With r²SCAN, we obtain for La3AsO6 [Cmc21] a work of adhesion at the interface with Pd(001) calculated with the r2SCAN functional of 0.76 J/m², an interfacial energy with Pd(001) (r2SCAN) of 1.77 J/m² and a wetting ratio with the palladium (001) surface calculated using the r²SCAN meta-GGA of 0.22.